First-principles data

When Zr₂InB₂ in P-6m2 is calculated with r2SCAN, the net magnetic moment is 0.00 μB per formula unit.
We ran r2SCAN on Hf3CoNi2Ga3 in P-62m (remark: the magnetic order is undecided) and found that its net magnetic moment is 0.00 μB per formula unit.
We ran r2SCAN+rVV10 on SiOF₂ in Pnma and found that its net magnetic moment is 0.00 μB per formula unit.
When MnNi₂AgN in P4/mmm is calculated with r2SCAN, the net magnetic moment is 0.00 μB per formula unit.
We ran PBEsol on K₂Pt₃S₄ in Fddd and found that its net magnetic moment is 0.00 μB per formula unit.
We ran r2SCAN on MgMnHf2N4 in I-4m2 and found that its net magnetic moment is 4.5 μB per formula unit.
When rock salt yttrium arsenide in Fm-3m is calculated with r2SCAN+rVV10, the net magnetic moment is 0.00 μB per formula unit.
When InGaCuO₄ in Cm is calculated with HSE12 (remark: another spin order may be lower), the net magnetic moment is 1.00 μB per formula unit.
When MnAuAl₂ in P4/mmm is calculated with r2SCAN, the net magnetic moment is 3.15 μB per formula unit.
When Pd₂HfGa in P6₃/mmc is calculated with PBEsol, the net magnetic moment is 0.00 μB per formula unit.
When Dy2CoAs2 in P63/mmc is calculated with r2SCAN (remark: 4f moments left out), the net magnetic moment is 0.00 μB per formula unit.
When Cs₂Ag₃CeF₁₂ in C2 is calculated with r2SCAN, the net magnetic moment is 0.00 μB per formula unit.
We ran LDA on magnetite (iron(II,III) oxide) in Fd-3m and found that its net magnetic moment is 4.00 μB per formula unit.
When hafnium sesquioxide in P4₂/nmc is calculated with r2SCAN, the net magnetic moment is 0.00 μB per formula unit.
When Gd₂BeSiO₆ in R-3 is calculated with r2SCAN, the net magnetic moment is 0.00 μB per formula unit.
When ζ-Cu₁₀Sn₃ in P6₃/m is calculated with r2SCAN+rVV10, the net magnetic moment is 0.00 μB per formula unit.